First-principles data

Cd1 P1 Sb1 Sn1 [I2_12_12_1, #24] / r2SCAN / rigidity modulus 24 GPa / modulus of elasticity 62 GPa
Na2Zn2O3 (sodium zinc oxide) [P2_1/c, #14], holes / HSE06+SOC / absolute Seebeck coefficient S(T = 900 K) at doping level N = 1e+18 cm⁻³ 741 μV/K / absolute Seebeck coefficient S(T = 900 K) at doping level N = 1e+19 cm⁻³ 543 μV/K / absolute Seebeck coefficient S(T = 900 K) at doping level N = 1e+20 cm⁻³ 348 μV/K / absolute Seebeck coefficient S(T = 900 K) at doping level N = 1e+21 cm⁻³ 174 μV/K
Ba2RhPt3Sb4 (barium rhodium platinum antimonide) [P-4m2, #115] / r2SCAN / mean Ba Bader volume 25.2 Å^3 / mean Rh Bader volume 21.9 Å^3 / mean Pt Bader volume 25.4 Å^3 / mean Sb Bader volume 23.2 Å^3
Ag2SnCl6 (silver tin chloride) [R-3, #148] / r²SCAN+rVV10 / energy above the ground-state hull 0.0 meV atom⁻¹ / crystal binding energy relative to isolated atoms 2.96 eV per atom / density 4.22 g/cm^3 / formation energy per atom including spin-orbit coupling -0.991 eV per atom